NbSbO5 in C2
functional: HSE06
cell volume V: 329.0 Å³
number of atoms in the cell: 28
volume per atom: 11.75 Å³

Sc2WNi9 in P4/mmm
functional: r2SCAN
unit cell volume: 145.2 Å³
number of atoms in the cell: 12

Cs3Na2TaO5 in Cc
functional: r2SCAN
volume of the conventional unit cell: 920.0 Å³
number of formula units Z: 4

HfPtSi in Pnma
functional: PBEsol
volume of the conventional unit cell (12 atoms): 189.0 Å³